Formula & Symmetry & Functional & Softest optical mode frequency at q = 0 (negative if unstable) [cm-1] \\
\hline
CaAuPdGe2 & I-4m2 & PET-OMat-S (machine-learned potential) & 43.66 \\